Computed values

crystal, symmetry, theory, highest electromechanical coupling k² in the thickness-shear mode [%], "maximum e31,f [C m⁻²]", energy-harvesting figure of merit FOM_max [GPa]
MgZn₃W₄O₁₆, P2, r²SCAN, 0.6, 0.22, 0.33
SrGeOSe₂, P2₁2₁2₁, r²SCAN, 2.1, 0.19, 0.4
Zn3MnSe4, I-42m, r²SCAN and PBEsol+U, 0.0, 0.03, 0.01
Sc3InS6, R3, r²SCAN, 0.3, 0.24, 0.28
CuFeV₄O₁₂, C2, r²SCAN+U and HSE06, 0.8, 0.31, 0.96